Crystal, Symmetry, Theory, Result
HfZr3, P63/mmc, "Eliashberg theory (on r²SCAN's linear response, with PBEsol's spin-orbit correction)", "product of λ and the phonons' mean square energy in r2SCAN, with any correction for spin-orbit coupling 102 meV²; logarithmic mean energy of the phonons that couple in r2SCAN, with any correction for spin-orbit coupling 12.4 meV"
tetragonal S₄Sc₃, #139, DFT-r2SCAN, "product of λ and the phonons' mean square energy in r2SCAN, with any correction for spin-orbit coupling 217 meV²; logarithmic mean energy of the phonons that couple in r2SCAN, with any correction for spin-orbit coupling 26.6 meV"
CInZr₂ MAX phase, -, DFT-r2SCAN, "product of λ and the phonons' mean square energy in r2SCAN, with any correction for spin-orbit coupling 181 meV²; logarithmic mean energy of the phonons that couple 21.6 meV"